half-Heusler ScPtSb (space group F-43m)
functional: r²SCAN
cell volume: 256.7 Å³
number of atoms in the cell: 12

Cu2AlBS4 (space group P-42m)
functional: HSE06
cell volume: 131.0 Å³
number of atoms in the cell: 8